DFT results

Within MEAM (force field), MnFe2 (Fmmm) is found to have a volume of the conventional unit cell (Z = 4) of 142.7 Å³.
Within DFT (PBEsol), K2NaGa3Te6 (C2/m) is found to have a unit cell volume (24 atoms) of 698.6 Å³ and a volume per atom of 29.11 Å³.
Within EAM (force field), Ta3AgAu (I4mm) (remark: doubtful: it relaxed to a cell whose proportions differ from the given one's by over 8%) is found to have a unit cell volume of 182.4 Å³ and a number of formula units Z of 2.
Within r2SCAN+rVV10, MgCdSi2As4 (Pc) is found to have a cell volume of 376.2 Å³ and a number of formula units Z of 2.
Within DFT (r2SCAN), Sr2ScO3F (I4mm) is found to have a unit cell volume of 208.9 Å³ and a number of formula units Z of 2.
LaCuO3 (Im-3) was studied in DFT (r2SCAN), where its volume of the unit cell equals 456.0 Å³ and its number of formula units Z equals 8.
Ra4TeSeF4 (Cmmm) was studied in hybrid DFT (HSE06), where its conventional cell volume (Z = 2) equals 560.2 Å³.
Cs4CuGaTe4 (P-1) was studied in r2SCAN+rVV10, where its volume of the conventional unit cell (Z = 2) equals 855.8 Å³.